Calculated properties

1. Ca2Cl9Rb3Sn [P-3m1, #164]: r²SCAN+rVV10 E_above_hull 51 meV/atom, cohesive energy 3.76 eV per atom, mass per unit volume 2.72 g cm⁻³, formation energy with SOC -2.274 eV per atom
2. C8H14N4O4S2Zn [C2/c, #15]: r²SCAN+rVV10 E_above_hull 155 meV/atom, cohesive energy 4.44 eV per atom, mass per unit volume 1.70 g cm⁻³
3. CrCuS4Zr [Imma, #74]: r2SCAN E_above_hull 0.0 meV/atom, cohesive energy 4.80 eV per atom, mass per unit volume 4.22 g cm⁻³
4. Cs2RbLuF6 [Fm-3m]: r2SCAN E_above_hull 7 meV/atom, cohesive energy 4.73 eV per atom, mass per unit volume 4.84 g cm⁻³
5. Mo3Na2O16Te3 [C2, #5]: r2SCAN E_above_hull 9 meV/atom, cohesive energy 4.72 eV per atom, mass per unit volume 4.78 g cm⁻³, formation energy with SOC -1.739 eV per atom
6. ZnAl2I8 [C2/m]: r²SCAN+rVV10 E_above_hull 27 meV/atom, cohesive energy 2.58 eV per atom, mass per unit volume 4.44 g cm⁻³, formation energy with SOC -0.675 eV per atom
7. MoO5Sb [P21/c, #14]: r²SCAN+U E_above_hull 89 meV/atom, mass per unit volume 5.64 g cm⁻³, formation energy with SOC -1.675 eV per atom
8. AuI4LiO12 [P-1, #2]: r²SCAN+rVV10 E_above_hull 0.0 meV/atom, cohesive energy 3.01 eV per atom, mass per unit volume 5.66 g cm⁻³, formation energy with SOC -0.477 eV per atom